PBE+D4 run on tetragonal ordered Rb₀.₅K₀.₅Br (space group P4/mmm) finished: ΔH_mix relative to KBr (Fm3̄m) and RbBr (Fm3̄m) = 9.121 meV atom⁻¹